DFT results

Task: estimate the PBEsol result for Li2BaP2 (space group I4/mmm, tetragonal).
Answer: unit-cell volume 193.1 Å³ and number of formula units Z 2

Q: What does HSE06 give for PbInFeF6 (space group P3m1, trigonal)?
A: The volume of the conventional unit cell (9 atoms) is 146.6 Å³.

Q: What does PET-OMat-S (machine-learned potential) give for Ni2AgCu5 (space group C2/m, monoclinic)?
A: The volume of the conventional unit cell (Z = 2) is 196.2 Å³ and the volume per atom is 12.26 Å³.

Q: What does PBEsol give for CsAgF2 (space group R-3m, rhombohedral)?
A: The unit cell volume (hexagonal axes) is 352.8 Å³ and the number of atoms in the cell is 12.

Task: estimate the r2SCAN+D3(BJ) result for TaRe2S2Se4 (space group P3m1).
Answer: volume of the unit cell (Z = 1) 185.3 Å³

Task: estimate the PET-MAD-S 1.6 (machine-learned potential) result for Hf2Ta3VC4 (space group C2, monoclinic).
Answer: conventional cell volume 264.3 Å³ and number of atoms in the cell 20

Q: What does r2SCAN+rVV10 give for SrIn2As (space group Amm2, orthorhombic)?
A: The unit-cell volume (8 atoms) is 223.0 Å³.

Q: What does PET-MAD-S 1.6 (machine-learned potential) give for La4AuAg2In (space group R-3m, rhombohedral)?
A: The conventional cell volume (hexagonal axes) is 671.2 Å³ and the number of atoms in the cell is 24.

Q: What does rev-vdW-DF2 give for 3R-MoTe2?
A: The unit cell volume (hexagonal axes, Z = 3) is 231.6 Å³.

Q: What does PET-MAD-S 1.6 (machine-learned potential) give for AlBN2 (space group P-4m2, tetragonal)?
A: The conventional cell volume is 32.14 Å³, the number of atoms in the cell is 4 and the volume per atom is 8.036 Å³.

Q: What does PBEsol give for TaNbNi (space group Fmmm, orthorhombic)?
A: The unit cell volume (Z = 8) is 365.7 Å³ and the volume per atom is 15.24 Å³.

Q: What does HSE06 give for tetragonal perovskite SrSnO3?
A: The unit cell volume is 264.5 Å³, the number of atoms in the cell is 20 and the volume per atom is 13.22 Å³.